compound & symmetry & functional & net moment [μB/formula unit] \\
\hline
K3SrCe2S6 & C2/m, no. 12 & r²SCAN+rVV10 & 0.00 \\